When MgO2Zn (Cmmm, No. 65) is calculated with WC, the volume of the unit cell is 200.2 Å³ and the number of formula units Z is 4.
When C2H7MnO8P (P21/c) is calculated with r2SCAN+U+rVV10, the volume of the unit cell (76 atoms) is 658.2 Å³ and the volume per atom is 8.660 Å³.
When Al7As8BiGa8P8 (P1, No. 1) is calculated with r2SCANh, the unit cell volume (Z = 1) is 708.2 Å³.
When HfV3C4 (R-3m) is calculated with DFT-PBEsol, the conventional cell volume (hexagonal axes) is 229.5 Å³, the number of atoms in the cell is 24 and the volume per atom is 9.563 Å³.
When Na6ZnSn2 (C2/m) is calculated with DFT-PBEsol, the unit cell volume (18 atoms) is 495.6 Å³.
We ran DFT-r2SCAN on As3CsMg4 (P4/mmm, No. 123) and found that its cell volume V (8 atoms) is 216.2 Å³.
When Bi4Cd (R-3m, No. 166) is calculated with r2SCAN+rVV10, the unit-cell volume (hexagonal axes) is 482.1 Å³ and the number of formula units Z is 3.
We ran DFT-PBEsol on C4NbTiW2 (Pmm2, No. 25) and found that its unit cell volume (8 atoms) is 82.52 Å³.